{"compound": "Sc3Zr3C2S4", "space_group": "R3m", "method": "r2SCAN", "volumetric mass density [g/cm^3]": 4.79, "decomposition energy ΔE_d (compound minus competing phases) [meV/atom]": 57, "E_coh per atom [eV atom⁻¹]": 6.38, "density of states at the Fermi level [per eV per atom]": 0.57}
{"compound": "NaCaAl4", "space_group": "R3m", "method": "r2SCAN", "volumetric mass density [g/cm^3]": 2.27, "decomposition energy ΔE_d (compound minus competing phases) [meV/atom]": 13, "E_coh per atom [eV atom⁻¹]": 3.09, "density of states at the Fermi level [per eV per atom]": 0.44}
{"compound": "Ba2CrNpO6", "space_group": "P4/mmm", "method": "r2SCAN", "volumetric mass density [g/cm^3]": 7.52, "E_coh per atom [eV atom⁻¹]": 5.94}
{"compound": "Rb2Ag(CN)2", "space_group": "P-1", "method": "r2SCAN", "volumetric mass density [g/cm^3]": 3.00, "decomposition energy ΔE_d (compound minus competing phases) [meV/atom]": 306, "E_coh per atom [eV atom⁻¹]": 4.26}
{"compound": "SrPd2Pb2", "space_group": "C2/m", "method": "r2SCAN", "volumetric mass density [g/cm^3]": 9.25, "E_coh per atom [eV atom⁻¹]": 3.69, "density of states at the Fermi level [per eV per atom]": 0.41}
{"compound": "K3PtH6", "space_group": "P-3m1", "method": "HSE06", "volumetric mass density [g/cm^3]": 2.42}
{"compound": "CaCuSb", "space_group": "P-62m", "method": "r2SCAN", "volumetric mass density [g/cm^3]": 5.64, "decomposition energy ΔE_d (compound minus competing phases) [meV/atom]": 101, "E_coh per atom [eV atom⁻¹]": 3.53, "density of states at the Fermi level [per eV per atom]": 0.01}
{"compound": "RbTlC4O4", "space_group": "C2/m", "method": "r2SCAN", "volumetric mass density [g/cm^3]": 3.79, "E_coh per atom [eV atom⁻¹]": 5.30}
{"compound": "zinc blende beryllium selenide", "expt.": "density = 4.315 g/cm³ (sphalerite), cohesive energy = 725 kJ/mol (heats of formation)", "method": "r2SCAN+rVV10", "volumetric mass density [g/cm^3]": 4.28, "decomposition energy ΔE_d (compound minus competing phases) [meV/atom]": -943, "E_coh per atom [eV atom⁻¹]": 4.24}
{"compound": "Cu4Mn5F18", "space_group": "C2", "method": "r2SCAN", "volumetric mass density [g/cm^3]": 4.41, "decomposition energy ΔE_d (compound minus competing phases) [meV/atom]": 26, "E_coh per atom [eV atom⁻¹]": 4.17}
{"compound": "BaSrCo2O5", "space_group": "P4/mbm", "method": "r2SCAN+U", "volumetric mass density [g/cm^3]": 5.75}
{"compound": "MgSn2P2", "space_group": "R-3m", "method": "rev-vdW-DF2", "volumetric mass density [g/cm^3]": 4.71, "decomposition energy ΔE_d (compound minus competing phases) [meV/atom]": 45, "density of states at the Fermi level [per eV per atom]": 0.24}
{"compound": "SrTa2S4", "space_group": "Pmm2", "method": "r2SCAN", "volumetric mass density [g/cm^3]": 6.56}
{"compound": "AgBiTe2", "space_group": "P3m1", "system": "no spin", "expt.": "AgBiTe2 (phase not stated): density = 8.14 g/cm³ (X-ray density)", "method": "r2SCAN+rVV10", "volumetric mass density [g/cm^3]": 7.32, "E_coh per atom [eV atom⁻¹]": 2.85}
{"compound": "KBeVO4", "space_group": "I-4", "method": "r2SCAN", "volumetric mass density [g/cm^3]": 2.58, "decomposition energy ΔE_d (compound minus competing phases) [meV/atom]": -8, "E_coh per atom [eV atom⁻¹]": 5.63}
{"compound": "orthorhombic hydrogen cyanide", "method": "r2SCAN", "volumetric mass density [g/cm^3]": 1.09, "decomposition energy ΔE_d (compound minus competing phases) [meV/atom]": 491, "E_coh per atom [eV atom⁻¹]": 4.59}
{"compound": "LuAu4", "space_group": "I4/m", "method": "r2SCAN+rVV10", "volumetric mass density [g/cm^3]": 17.56, "decomposition energy ΔE_d (compound minus competing phases) [meV/atom]": -30, "E_coh per atom [eV atom⁻¹]": 4.59, "density of states at the Fermi level [per eV per atom]": 0.26}
{"compound": "Pb2SnBr6", "space_group": "R-3m", "method": "vdW-DF-cx", "volumetric mass density [g/cm^3]": 5.38, "decomposition energy ΔE_d (compound minus competing phases) [meV/atom]": 33}
{"compound": "zinc thioaluminate (ZnAl2S4)", "space_group": "Pmm2", "expt.": "ZnAl2S4 (wurtzite, P63mc): density = 2.63 g/cm³ (prepared at 1100 C, pycnometry)", "method": "r2SCAN", "volumetric mass density [g/cm^3]": 2.80, "decomposition energy ΔE_d (compound minus competing phases) [meV/atom]": 60, "E_coh per atom [eV atom⁻¹]": 4.07}
{"compound": "SrMnO2", "space_group": "Cmcm", "method": "r2SCAN", "volumetric mass density [g/cm^3]": 5.20, "decomposition energy ΔE_d (compound minus competing phases) [meV/atom]": 51, "E_coh per atom [eV atom⁻¹]": 5.11}
{"compound": "Na2ZrF6", "space_group": "P-31m", "method": "PBE", "volumetric mass density [g/cm^3]": 3.16, "decomposition energy ΔE_d (compound minus competing phases) [meV/atom]": -10, "E_coh per atom [eV atom⁻¹]": 5.07}
{"compound": "rock salt strontium telluride", "expt.": "density = 4.83 g/cm³ (rock-salt), cohesive energy = 660 kJ/mol, or 3.42 eV per atom (heats of formation)", "method": "r2SCAN+rVV10", "volumetric mass density [g/cm^3]": 4.83, "E_coh per atom [eV atom⁻¹]": 4.26}
{"compound": "SrAu2Si2", "space_group": "I4/mmm", "method": "PBE", "volumetric mass density [g/cm^3]": 8.82, "decomposition energy ΔE_d (compound minus competing phases) [meV/atom]": -21, "E_coh per atom [eV atom⁻¹]": 3.87, "density of states at the Fermi level [per eV per atom]": 0.32}
{"compound": "GdLuCo2O6", "space_group": "Pmc21", "method": "r2SCAN", "volumetric mass density [g/cm^3]": 8.84, "decomposition energy ΔE_d (compound minus competing phases) [meV/atom]": 5, "E_coh per atom [eV atom⁻¹]": 6.05}